DFT results

With r²SCAN+rVV10, we obtain for GaB2N2Sb (space group P3m1) a conventional cell volume of 150.2 Å³ and a number of atoms in the cell of 12.
Calculations on TiHfLaKO6 (space group F-43m) with rSCAN yield a conventional cell volume (Z = 4) of 512.9 Å³.
With GGA-PBEsol, we obtain for Sn7Se5Te2 (space group R-3m) a unit cell volume (hexagonal axes, Z = 3) of 1157 Å³.
Calculations on GeSc2Te4 (space group I-4m2) with GGA-PBEsol yield a conventional cell volume of 401.0 Å³ and a number of formula units Z of 2.
With MACE-MPA-0 (machine-learned potential), we obtain for SnGaCuTe4 (space group I-4) a cell volume (14 atoms) of 448.3 Å³.
Calculations on rock-salt RbF (space group Fm-3m) with vdW-DF-C09 yield a volume of the conventional unit cell of 174.4 Å³ and a number of formula units Z of 4.
With GGA-PBEsol, we obtain for Cd5S2SeTe2 (space group R3m) a cell volume V (hexagonal axes, 30 atoms) of 869.5 Å³.
With WC, we obtain for powellite (MoCaO4) a volume of the unit cell (24 atoms) of 305.2 Å³.
With r²SCAN, we obtain for Rh10ScZr (space group C2/m) a unit cell volume (Z = 2) of 350.9 Å³ and a volume per atom of 14.62 Å³.
Calculations on MgZrTiO5 (space group C2/m) with GGA-PBEsol yield a cell volume (Z = 4) of 394.9 Å³.
Calculations on NiSrF6 (space group R-3) with PBEsol+U yield a volume of the unit cell (hexagonal axes, 24 atoms) of 328.2 Å³.
Calculations on BaGdScO4 (space group Cmcm) with r²SCAN yield a cell volume (Z = 4) of 413.8 Å³.
With HSE06, we obtain for W8Cu3Bi4KO32 (space group P-1) a unit cell volume (Z = 1) of 659.0 Å³.
With r²SCAN, we obtain for Sr6AsPSb2 (space group Pmm2) a unit cell volume of 351.3 Å³ and a number of formula units Z of 1.
Calculations on Ba2NaCsI6 (space group R3) with r²SCAN+rVV10 yield a unit cell volume (hexagonal axes) of 1522 Å³ and a number of formula units Z of 3.
With r²SCAN, we obtain for W4AlGeC2 (space group P-6m2) a volume of the conventional unit cell (8 atoms) of 106.3 Å³.
Calculations on Al2PAs (space group Pmn21) with MS-B86bl yield a volume of the conventional unit cell of 176.6 Å³ and a number of formula units Z of 2.
Calculations on NbScO4 (space group I41md) with GGA-PBEsol yield a volume of the unit cell of 282.5 Å³, a number of formula units Z of 4 and a volume per atom of 11.77 Å³.
Calculations on Ga2ZnPdY (space group I-4m2) with r²SCAN yield a cell volume (Z = 2) of 180.9 Å³.
Calculations on PaCsSe3 (space group P63/mmc) with r²SCAN+rVV10 yield a volume of the conventional unit cell (Z = 2) of 357.2 Å³ and a volume per atom of 35.72 Å³.
Calculations on α-MoSi2 (space group I4/mmm) with SevenNet-l3i5 (machine-learned potential) yield a volume of the conventional unit cell (Z = 2) of 81.66 Å³ and a volume per atom of 13.61 Å³.
With PET-OMat-S (machine-learned potential), we obtain for LiCa2NS (space group P4/mmm) a conventional cell volume (Z = 1) of 88.82 Å³.
Calculations on NbTiSr2O6 (space group P4/mmm) with SevenNet-0 (machine-learned potential) yield a unit cell volume of 130.2 Å³ and a number of formula units Z of 1.
Calculations on Ga2GeSi2As2Se2 (space group C2) with r²SCANh yield a unit-cell volume of 416.0 Å³, a number of formula units Z of 2 and a volume per atom of 23.11 Å³.
With r²SCAN, we obtain for Ca3Al2O6 (space group R-3) a volume of the unit cell (hexagonal axes) of 1358 Å³ and a number of atoms in the cell of 99.
With LDA, we obtain for ScRbCs2F6 (space group Fm-3m) a unit-cell volume of 762.5 Å³ and a number of formula units Z of 4.
Calculations on Sb3As (space group R-3m) with r²SCAN yield a conventional cell volume (hexagonal axes, Z = 6) of 708.6 Å³.
Calculations on SnSi7 (space group Pm) with GFN1-xTB (tight binding) yield a conventional cell volume (8 atoms) of 183.7 Å³.
Calculations on InZnAu4Sr (space group I-4m2) with r²SCAN yield a volume of the unit cell of 283.1 Å³ and a number of atoms in the cell of 14.
With LDA, we obtain for ZnHgCdS3 (space group Imm2) a volume of the unit cell of 268.3 Å³, a number of atoms in the cell of 12 and a volume per atom of 22.36 Å³.
With r²SCAN+rVV10, we obtain for C8H6Br3NO (space group Pca21) a unit cell volume (76 atoms) of 1055 Å³.
With r²SCAN+U+rVV10, we obtain for MoSnO2 (space group P2/c) a unit-cell volume (8 atoms) of 119.9 Å³.